According to r2SCAN+rVV10, I4/mmm Y2BiO2(001) on F-43m ZnS(100) has a shortest distance across of 2.96 Å and an interface dipole of -1.74 eV.

According to r2SCAN+U, monazite LaCrO4 has a calculated least direct gap of 0.65 eV.

According to HISS+SOC, KBiSeTe(11-20) surface (R3m) (thickness t = 6.6 Å) has a surface ionization energy of 4.76 eV.

At the r2SCAN+U level, La12Ni6O25 (C222) shows a volume of 13.3 Å³/atom.

At the r2SCAN+U level, Li3Ni2PtO6 (C2/m) shows a magnetisation of 0.32 T and a spin polarisation at Fermi level of 100 %.

According to r2SCAN+rVV10, AgNb2S4 (P3m1) has a colour CIELAB (L*) of 65, a colour CIELAB (a*) of 0.00, a colour CIELAB (b*) of -8 and a colour CIELAB (C*) of 8.

At the PBEsol level, Rh5Al3 (Cmmm) shows an energy of formation of -0.74 eV/atom.

At the r2SCAN level, Ba2CaB6O12 (R-3) shows an electronic permittivity of 2.75, an ionic permittivity of 4.45, a refractive index of 1.66, a birefringence of 0.121, a reflectance below the gap of 0.061 and an electronic polarisability of 23.0 Å³ per formula unit.

According to r2SCAN, ScMg2Au4Zn (R-3m) has an interband ε2 (3 eV) of 9.3 and an interband ε2 (5 eV) of 4.3.

At the r2SCAN level, MgAgSn2 (P4/mmm) shows a mean Bader basin volume (Mg) of 7.2 Å³, a mean Bader basin volume (Ag) of 23.2 Å³ and a mean Bader basin volume (Sn) of 29.7 Å³.

According to GFN1-xTB (tight binding), NbS2 (R-3m) has a volume of 16.0 Å³/atom.

According to r2SCAN, PrB6 (Pm-3m) has an energy of formation of -0.55 eV/atom.

At the r2SCAN level, La2Cu3InGe4 (P-4m2) shows a mean interband ε2 from 800 to 2500 nm of 32.

At the r2SCAN level, Ta13O33 (C2/m) (remark: the magnetic order is undecided) shows a net moment of 0.02 μB/atom.

At the CAM-B3LYP level, pseudobrookite MgTi2O5 (at the r²SCAN equilibrium geometry) shows a calculated least direct gap of 7.65 eV. Measurements on it find a band gap of 3.4 eV (pseudobrookite).

According to PET-MAD-S 1.6 (machine-learned potential), FrPtF6 (R-3m) (+2% (0001) biaxial strain) (remark: doubtful: it relaxed to a cell whose proportions differ from the given one's by over 8%) has a lowest optical phonon at the zone centre (negative if imaginary) of 57.98 cm⁻¹.